InBi (indium bismuthide) (P4/nmm), applied [100]–[001] shear of +1.5%; HSEsol (remark: without LO-TO splitting); highest-frequency Γ mode without LO–TO splitting 132 cm^-1
B₁₂Fr₂H₁₂ (Fm3̄); DFT-r2SCAN; 2p-projected electron count per B site in the occupied bands 2.4; occupied B 2p band center relative to the valence band maximum -2.08 eV; 1s-projected electron count per H site in the occupied bands 1.0; occupied H 1s band center relative to the valence band maximum -2.28 eV
Zr2TiVS8 (P-3m1), As substituting for S (site 1 of 4), 1 in 24; rev-vdW-DF2 (remark: doubtful: the moment doesn't fit the electron count, so bands are partly filled on this k-mesh); M_tot per cell 3.124 μB; maximum local spin moment 1.123 μB
B₃CoTaW₂ (Cmcm); DFT-r2SCAN; volume per atom 10 A^3/atom